Simulation summary

At the r2SCAN level, MgZr4Ir5 intermetallic (P4/mmm) shows a unit cell volume of 173.4 Å³, a number of formula units Z of 1 and a volume per atom of 17.34 Å³.

At the PBE level, rhodium shows a unit cell volume of 56.28 Å³, a number of atoms in the cell of 4 and a volume per atom of 14.07 Å³.

At the SevenNet-l3i5 (machine-learned potential) level, Pd5Ag4 (I4/m) shows a unit cell volume of 296.8 Å³, a number of atoms in the cell of 18 and a volume per atom of 16.49 Å³.

According to r2SCAN, the copper mercury plutonium oxide CuHgPu2O8 (Pm) has a cell volume (Z = 1) of 161.6 Å³.

According to r2SCAN, the scandium niobium carbide ScNbC2 (P4/mmm) has a cell volume V (Z = 1) of 46.73 Å³ and a volume per atom of 11.68 Å³.

According to r2SCAN, Li2MnF6 (I41/amd) has a cell volume V of 798.1 Å³ and a number of formula units Z of 4.

At the r2SCAN level, SrRu2Al10 intermetallic (Cmcm) shows a cell volume of 862.7 Å³ and a number of formula units Z of 4.

At the r2SCAN level, scheelite-type LiBiF4 shows a cell volume (Z = 4) of 311.5 Å³.

At the r2SCAN+U level, the sodium aluminum vanadium fluoride NaAlVF6 (P-31c) shows a unit cell volume of 220.1 Å³, a number of atoms in the cell of 18 and a volume per atom of 12.23 Å³.

According to r2SCAN, TmZrGa4 intermetallic (C2/m) has a unit cell volume of 876.5 Å³, a number of atoms in the cell of 48 and a volume per atom of 18.26 Å³.

According to PBEsol, Be9Mg2Ga intermetallic (P-62m) has a cell volume of 133.0 Å³, a number of formula units Z of 1 and a volume per atom of 11.08 Å³.

According to MACE-MPA-0 (machine-learned potential), Zr3Hg intermetallic (Pm-3n) has a unit cell volume (8 atoms) of 170.5 Å³.